Calculated properties

[DFT (r2SCAN)] Al2GeN4Zn (space group No. 121), at T = 300 K: 50% quantile of the κL-weighted phonon frequency distribution = 94 cm⁻¹, 90% quantile of the κL-weighted phonon frequency distribution = 282 cm⁻¹